Calculated properties

formula, symmetry, theory, remark, result
AlZn₂CuS₄, #121, r2SCAN meta-GGA, -, unit cell volume (Z = 2) 303.5 Å³; volume per atom 18.97 Å³
Re₂Mo₃Ba₃Rb₂O₂₀, #88, r2SCAN meta-GGA, -, cell volume (120 atoms) 2087 Å³
Bi₂CN₂O₂, #164, BEEF-vdW, -, conventional cell volume (Z = 1) 113.8 Å³
Ag2HgGeSe2Te2, Fmm2, PET-OMAD-S (machine-learned potential), -, conventional cell volume 913.8 Å³; number of formula units Z 4
Ti3Nb2WN6, Cmmm, DFT (PBEsol), -, cell volume (24 atoms) 236.0 Å³
Pr2O2Se, P-3m1, r2SCAN meta-GGA, -, conventional cell volume (Z = 1) 100.5 Å³
rock-salt scandium antimonide, #225, DFT (PBE), -, unit-cell volume 203.1 Å³; number of formula units Z 4
InScP₂S₆, #4, HSE06+D3, -, unit cell volume (20 atoms) 416.6 Å³
Zn₄Au₅Cu, #123, r2SCAN meta-GGA, -, cell volume (10 atoms) 153.7 Å³; volume per atom 15.37 Å³
Ni₃CuO₄, #221, r2SCAN meta-GGA, -, unit cell volume (Z = 1) 72.40 Å³; volume per atom 9.050 Å³
chalcopyrite MgSnAs2, I-42d, vdW-DF3-opt2, -, unit cell volume (Z = 4) 448.9 Å³
Ba2CuWO6, I4/mmm, MACE-MPA-0 (machine-learned potential), -, volume of the unit cell 283.1 Å³; number of atoms in the cell 20
Cu₃Fe, #63, r2SCAN meta-GGA, -, cell volume V (Z = 4) 188.6 Å³
Ta2Si, P-62m, r2SCAN meta-GGA, -, cell volume V 145.6 Å³; number of formula units Z 3
In3GaPSb2As, Pmm2, r2SCAN meta-GGA, -, cell volume 235.9 Å³; number of formula units Z 1
Pa₂MnO₆, #71, r2SCAN+rVV10, -, unit cell volume (Z = 2) 223.7 Å³
rhombohedral germanium telluride, -, mBEEF, -, "cell volume (hexagonal axes, 6 atoms) 158.0 Å³"
Pd4AuAgSn4, Pm, MACE-MPA-0 (machine-learned potential), -, cell volume V 200.8 Å³; number of formula units Z 1
Ag₂AuPt, #166, DFT (PBEsol), -, "cell volume V (hexagonal axes, 12 atoms) 193.7 Å³"
In₄Mn₈TiTa₃, #221, PET-OMat-S (machine-learned potential), -, cell volume V (16 atoms) 238.0 Å³
Ca3Cd2Se4Te, Cm, DFT (PBEsol), -, cell volume (Z = 2) 510.4 Å³
Sb2S3, R-3m, DFT-LDA, -, "volume of the conventional unit cell (hexagonal axes, Z = 3) 341.2 Å³"
Ir₄Mg₂TmB, #10, r2SCAN meta-GGA, -, cell volume 232.5 Å³; number of atoms in the cell 16
TiThLaCsO₆, #129, r2SCAN meta-GGA, -, cell volume V (Z = 2) 319.2 Å³
K₃ClBr₂, #164, TM, -, conventional cell volume (Z = 1) 199.6 Å³
rock-salt HfN, Fm-3m, DFT (PBEsol), doubtful: two programs disagree under PBEsol, conventional cell volume (8 atoms) 91.54 Å³; volume per atom 11.44 Å³
TaFeCa₂O₆, #146, r2SCAN+U, -, unit cell volume (hexagonal axes) 356.4 Å³; number of atoms in the cell 30; volume per atom 11.88 Å³
GaIn₃P₄, #115, PBE+D3, -, unit cell volume 195.8 Å³; number of formula units Z 1; volume per atom 24.48 Å³
15R-zinc sulfide, -, DFT (PBE), -, volume of the conventional unit cell (hexagonal axes) 605.7 Å³; number of formula units Z 15
AuAgCuPt, #99, r2SCAN meta-GGA, -, volume of the conventional unit cell (Z = 1) 61.36 Å³
TaTi₄HgF₄, #8, r2SCAN+rVV10, -, volume of the unit cell 298.2 Å³; number of formula units Z 2
NiCoSi₂, #4, DFT (PBE), -, volume of the conventional unit cell 89.03 Å³; number of atoms in the cell 8; volume per atom 11.13 Å³